Simulation summary

tetragonal BeZnSi2As4 (space group I-4, no. 82), at 300 K | r²SCAN | frequency ω at which the normalized cumulative κ_L reaches 50% 57 1/cm | frequency ω at which the normalized cumulative κ_L reaches 90% 114 1/cm
TaO2I (space group Cmcm), at 300 K | r²SCAN+rVV10 | frequency ω at which the normalized cumulative κ_L reaches 50% 76 1/cm | frequency ω at which the normalized cumulative κ_L reaches 90% 243 1/cm
MnAlSi (space group Pnma), at 300 K | r²SCAN | frequency ω at which the normalized cumulative κ_L reaches 50% 160 1/cm | frequency ω at which the normalized cumulative κ_L reaches 90% 310 1/cm
In3AsSe3 (space group Cm), at 600 K | r²SCAN+rVV10 | frequency ω at which the normalized cumulative κ_L reaches 50% 35 1/cm | frequency ω at which the normalized cumulative κ_L reaches 90% 75 1/cm
PbCl2-type CaF2, at 300 K | r²SCAN | frequency ω at which the normalized cumulative κ_L reaches 50% 92 1/cm | frequency ω at which the normalized cumulative κ_L reaches 90% 294 1/cm
orthorhombic BaGa2O4 (space group Ama2, no. 40), at 300 K | r²SCAN | frequency ω at which the normalized cumulative κ_L reaches 50% 63 1/cm | frequency ω at which the normalized cumulative κ_L reaches 90% 287 1/cm
GdTa3O9 (space group C2/m), at 600 K | r²SCAN | frequency ω at which the normalized cumulative κ_L reaches 50% 65 1/cm | frequency ω at which the normalized cumulative κ_L reaches 90% 392 1/cm
trigonal FeCrIrO6 (space group P-31c, no. 163), at 300 K | r²SCAN+U | frequency ω at which the normalized cumulative κ_L reaches 50% 74 1/cm | frequency ω at which the normalized cumulative κ_L reaches 90% 186 1/cm
α-ZrF4, at 600 K | r²SCAN | frequency ω at which the normalized cumulative κ_L reaches 50% 73 1/cm | frequency ω at which the normalized cumulative κ_L reaches 90% 155 1/cm
monoclinic ordered MnSe1.5S0.5 (space group Pm, no. 6), at 300 K | r²SCAN+rVV10 | frequency ω at which the normalized cumulative κ_L reaches 50% 67 1/cm | frequency ω at which the normalized cumulative κ_L reaches 90% 115 1/cm
SiS2 (space group P21/c), at 300 K | r²SCAN+rVV10 | frequency ω at which the normalized cumulative κ_L reaches 50% 58 1/cm | frequency ω at which the normalized cumulative κ_L reaches 90% 221 1/cm
Sr2V2O7 (space group C2/m), at 300 K | r²SCAN | frequency ω at which the normalized cumulative κ_L reaches 90% 176 1/cm
orthorhombic CaTi2O5 (space group Pbam, no. 55), at 600 K | r²SCAN | frequency ω at which the normalized cumulative κ_L reaches 50% 84 1/cm | frequency ω at which the normalized cumulative κ_L reaches 90% 370 1/cm
orthorhombic Y2PdO4 (space group Pbca, no. 61), at 600 K | r²SCAN | frequency ω at which the normalized cumulative κ_L reaches 50% 82 1/cm | frequency ω at which the normalized cumulative κ_L reaches 90% 353 1/cm
triclinic RbZnBP2O8 (space group P-1, no. 2), at 300 K | r²SCAN | frequency ω at which the normalized cumulative κ_L reaches 50% 39 1/cm | frequency ω at which the normalized cumulative κ_L reaches 90% 420 1/cm
CuPt-ordered InAs0.5P0.5, at 300 K | r²SCAN+rVV10 | frequency ω at which the normalized cumulative κ_L reaches 50% 37 1/cm | frequency ω at which the normalized cumulative κ_L reaches 90% 73 1/cm
ilmenite-type TlSbO3, at 600 K | r²SCAN+rVV10 | frequency ω at which the normalized cumulative κ_L reaches 50% 99 1/cm | frequency ω at which the normalized cumulative κ_L reaches 90% 313 1/cm
SrGaAlS4 (space group P4/nbm), at 300 K | r²SCAN | frequency ω at which the normalized cumulative κ_L reaches 50% 65 1/cm | frequency ω at which the normalized cumulative κ_L reaches 90% 193 1/cm
monoclinic Sr2ZnBiP (space group P2_1/m, no. 11), at 600 K | r²SCAN+rVV10 | frequency ω at which the normalized cumulative κ_L reaches 50% 31 1/cm | frequency ω at which the normalized cumulative κ_L reaches 90% 93 1/cm
Ca2Sn3O8 (space group P63mc), at 600 K | r²SCAN | frequency ω at which the normalized cumulative κ_L reaches 50% 62 1/cm | frequency ω at which the normalized cumulative κ_L reaches 90% 189 1/cm
olivine-type Mg2SnS4, at 600 K | r²SCAN | frequency ω at which the normalized cumulative κ_L reaches 50% 46 1/cm | frequency ω at which the normalized cumulative κ_L reaches 90% 125 1/cm
monoclinic MnSc2Se4 (space group C2/m, no. 12), at 600 K | r²SCAN | frequency ω at which the normalized cumulative κ_L reaches 50% 56 1/cm | frequency ω at which the normalized cumulative κ_L reaches 90% 177 1/cm
tetragonal MgGaAlS4 (space group I-4, no. 82), at 600 K | r²SCAN | frequency ω at which the normalized cumulative κ_L reaches 50% 55 1/cm | frequency ω at which the normalized cumulative κ_L reaches 90% 111 1/cm
monoclinic Cr3MoSe8 (space group Pm, no. 6), at 300 K | r²SCAN+rVV10 | frequency ω at which the normalized cumulative κ_L reaches 50% 64 1/cm | frequency ω at which the normalized cumulative κ_L reaches 90% 111 1/cm
monoclinic ZnPdScO4 (space group C2/c, no. 15), at 300 K | r²SCAN | frequency ω at which the normalized cumulative κ_L reaches 50% 62 1/cm | frequency ω at which the normalized cumulative κ_L reaches 90% 149 1/cm
rhombohedral ordered ZnTe0.25Se0.75 (space group R3m, no. 160), at 300 K | r²SCAN+rVV10 | frequency ω at which the normalized cumulative κ_L reaches 50% 40 1/cm | frequency ω at which the normalized cumulative κ_L reaches 90% 91 1/cm
InTe (space group R3m), at 600 K | r²SCAN+rVV10 | frequency ω at which the normalized cumulative κ_L reaches 50% 30 1/cm | frequency ω at which the normalized cumulative κ_L reaches 90% 57 1/cm
monoclinic ordered Sr0.2Ca0.8S (space group C2/m, no. 12), at 600 K | r²SCAN | frequency ω at which the normalized cumulative κ_L reaches 50% 77 1/cm | frequency ω at which the normalized cumulative κ_L reaches 90% 181 1/cm
rhombohedral MgSi(BO3)2 (space group R-3, no. 148), at 600 K | r²SCAN | frequency ω at which the normalized cumulative κ_L reaches 50% 167 1/cm | frequency ω at which the normalized cumulative κ_L reaches 90% 404 1/cm
triclinic CaB4O6F2 (space group P-1, no. 2), at 300 K | r²SCAN | frequency ω at which the normalized cumulative κ_L reaches 90% 597 1/cm
tetragonal AcOBr (space group P4/nmm, no. 129), at 300 K | r²SCAN | frequency ω at which the normalized cumulative κ_L reaches 50% 62 1/cm | frequency ω at which the normalized cumulative κ_L reaches 90% 313 1/cm
monoclinic NaCrSi2O6 (space group C2/c, no. 15), at 300 K | r²SCAN+U | frequency ω at which the normalized cumulative κ_L reaches 50% 83 1/cm | frequency ω at which the normalized cumulative κ_L reaches 90% 292 1/cm